DFT results

At the r²SCAN level, Nb6FeIn (Pm-3) shows an energy above the ground-state hull of 46 meV atom⁻¹, an E_coh of 5.71 eV atom⁻¹, an electronic density of states at the Fermi level N(EF) of 0.86 per eV per atom, a γ_band of 16.24 mJ/(mol K²) and a ρ_calc of 8.55 g cm⁻³. At the r²SCAN level, PaCo2Ir (P4/mmm) shows an energy above the ground-state hull of 77 meV atom⁻¹, an E_coh of 6.15 eV atom⁻¹, an electronic density of states at the Fermi level N(EF) of 0.53 per eV per atom, a γ_band of 4.96 mJ/(mol K²), a ρ_calc of 15.03 g cm⁻³ and a formation energy per atom including spin-orbit coupling of -0.439 eV atom⁻¹. According to r²SCAN, Mg2Ag3Sn2 (Immm) has an energy above the ground-state hull of 85 meV atom⁻¹, an E_coh of 2.70 eV atom⁻¹, an electronic density of states at the Fermi level N(EF) of 0.31 per eV per atom, a γ_band of 5.04 mJ/(mol K²), a ρ_calc of 6.81 g cm⁻³ and a formation energy per atom including spin-orbit coupling of -0.051 eV atom⁻¹. At the r²SCAN level, FeIr2Pd (R-3m) shows an energy above the ground-state hull of 114 meV atom⁻¹, an E_coh of 5.77 eV atom⁻¹, an electronic density of states at the Fermi level N(EF) of 1.10 per eV per atom, a γ_band of 10.36 mJ/(mol K²), a ρ_calc of 16.33 g cm⁻³ and a formation energy per atom including spin-orbit coupling of -0.028 eV atom⁻¹.